Computed values

r²SCAN with HSE06 band edges predicts that AlTl on SiO₂ (remark: a learned potential made the glass; doubtful) has a Schottky barrier to the valence band of 5.447 eV.
r²SCAN with HSE06 band edges gives MoTc on HfO₂ (remark: a learned potential made the glass; doubtful) a Schottky barrier to the valence band of 3.88 eV.
r²SCAN with HSE06 band edges gives SrW on ZrO₂ (remark: a learned potential made the glass; doubtful) a Schottky barrier to the valence band of 4.345 eV.
r²SCAN with hybrid band edges gives Hf₀.₆Ta₀.₄O₂.₂/4H-SiC (remark: a learned potential made the glass) a valence band discontinuity (hole barrier) of 2.167 eV.
r²SCAN with HSE06 band edges gives crystalline Mo₃HfC₄ on ZrO₂, with 7 O/nm² at the interface (remark: a learned potential made the glass; doubtful) a Schottky barrier to the valence band of 3.738 eV.
r²SCAN with HSE06 band edges predicts that Au₃Ti on Al₂O₃ (remark: a learned potential made the glass; doubtful) has a Schottky barrier to the valence band of 4.006 eV.
r²SCAN+rVV10 with HSE06 band edges gives BiOF (001) [P4/nmm] covered by NiAl (110) [Pm3̄m] (remark: this method failed a lab check: a barrier's change between two metals on one substrate) a Schottky barrier to the valence band of 3.90 eV.
r²SCAN with HSE06 band edges gives Ag on Al₂O₃ (remark: a learned potential made the glass; doubtful) a Schottky barrier to the valence band of 4.265 eV.